Simulation summary

triclinic PbCuAsO4 (space group P-1), T = 300 K by r2SCAN → grain-interior phonon thermal conductivity parallel to a at 100 nm grain size 1.5 W/m-K, lattice thermal conductivity along the b axis within a single 100 nm grain 1.2 W/m-K, intragrain lattice thermal conductivity along c for a grain size of 100 nm 1.3 W/m-K
trigonal Fe2Se3 (space group P-3m1) by r2SCAN → bulk modulus K 60 GPa
orthorhombic LaIr2Si (space group Cmcm) by r2SCAN → elastic constant C44 64.4 GPa, elastic constant C55 92.4 GPa, elastic constant C66 54.0 GPa
tetragonal Sc3Mg2In (space group P4/mmm) by r2SCAN → In quadrupolar coupling constant CQ (absolute value) 116 MHz, highest NQR transition frequency for In 19.2 MHz
monoclinic Cu2AlSe2S (space group Cc) by r2SCAN → elastic constant C44 18.2 GPa, elastic constant C55 23.8 GPa, elastic constant C66 29.6 GPa, elastic constant C15 10.5 GPa, elastic constant C25 -10.5 GPa, elastic constant C35 -0.6 GPa
orthorhombic Hg2BeTe3 (space group Cmc21), Va_{Hg}, in the growth limit that most favours this defect by r2SCAN+rVV10 with HSE06 band edges → formation energy (EF = Eg/2) 0.38 eV
Np2AsON (space group P3m1) by r2SCAN → computed bandgap energy 0.00 eV
CaMg5O6 (space group C2/m), temperature: 900, bands: hse06, carriers: electrons, doping: 19 by strained cells' stresses (r2SCAN) → longitudinal modulus CL as entered in AMSET 307 GPa
C4H4MnN8O2 (space group P21/c) by r2SCAN+rVV10 and HSE06 → frequency of the highest polar LO mode 3245 cm-1
cubic Sr2TiPtO6 (space group Fm-3m) by sX-LDA → computed bandgap energy 2.66 eV
tetragonal Ge3Si7 (space group I-4m2), Va_{Si}⁰ (site 1 of 4), periodic cell with 50 atoms by r2SCAN → mean outward relaxation of the nearest neighbours around the defect -0.132 Å, maximum host-atom displacement 0.157 Å
cubic Ca6Pb2NF (space group Fm-3m) by HSE06 → computed bandgap energy 0.64 eV
rhombohedral Na2ZrCl6 (space group R-3) by r2SCAN+SOC → SOC-induced valence-band spin splitting 0.00 meV, valence-band spin-splitting coefficient α 0.00 eV Å, conduction band spin-splitting energy 0.00 meV, spin-splitting coefficient α for conduction electrons 0.00 eV Å
MgVNi6 (space group P4/mmm) by r2SCAN → imaginary part of the interband dielectric function at 3 eV 14, imaginary part of the interband dielectric function at 5 eV 5.4
monoclinic Ca2Ti2SnO8 (space group C2/m), positive charge carriers (holes) by HSE06+SOC → thermoelectric power (TEP) at room temperature with doping of 1e+18 per cubic centimetre 746 μV/K, thermoelectric power (TEP) at room temperature with doping of 1e+19 per cubic centimetre 548 μV/K, thermoelectric power (TEP) at room temperature with doping of 1e+20 per cubic centimetre 350 μV/K, thermoelectric power (TEP) at room temperature with doping of 1e+21 per cubic centimetre 162 μV/K
orthorhombic CuScSe2 (space group Pnma) by r2SCAN → energy above the convex hull 10 meV per atom, E_coh 4.53 eV/atom, mass density 5.32 g/cm3; vs experiment: CuScSe2 (trigonal, P-3): density = 5.39 g/cm³ (X-ray)
YMgPt2Ga4 (space group Amm2) by r2SCAN → elastic constant C44 35.1 GPa, elastic constant C55 57.6 GPa, elastic constant C66 75.6 GPa
tetragonal Mg2AgAu4Zn (space group P4/mmm) by r2SCAN → elastic shear modulus 25.5 GPa, modulus of elasticity in tension 70.9 GPa, Poisson's ratio ν 0.39, mass density 12.4 g/cm3, bulk modulus B 109 GPa, Ranganathan–Ostoja-Starzewski anisotropy index 7.7
cubic Ir3Ge7 (space group Im-3m) by r2SCAN → ΔE for the lowest-energy site swap of two unlike atoms 3.03 eV
monoclinic Zr2SnSe5 (space group Cm) by HSE06 → computed bandgap energy 1.15 eV
orthorhombic Ga6P3As2Sb (space group Pmm2), Va_{P}⁰ (site 3 of 3), 24 atoms per supercell, pure elements as reference by LDA (remark: doubtful: it includes the strain energy of another functional's geometry) → ΔEf 2.70 eV
monoclinic La16FeO16Se3S8 (space group Cm) by r2SCANh → mass density 5.53 g/cm3, energy relative to competing phases 87 meV per atom
orthorhombic Ti13Sn3 (space group Amm2) by r2SCAN → DOS at EF 0.67 per eV per atom
post-perovskite CaRuO3 by r2SCAN → average spin moment per Ru atom including induced moments 1.77 μ_B